Simulation summary

crystal, symmetry, functional, molar heat capacity at constant volume at 50 K [J/(mol K)], molar heat capacity at constant volume at 100 K [J/(mol K)], molar heat capacity at constant volume at 200 K [J/(mol K)], molar heat capacity at constant volume at 298 K [J/(mol K)], molar heat capacity at constant volume at 600 K [J/(mol K)], molar heat capacity at constant volume at 1000 K [J/(mol K)]
I1 N1 Th1, No. 129, r2SCAN+rVV10, 27.9, 43.8, 57.9, 65.1, 72.0, 73.8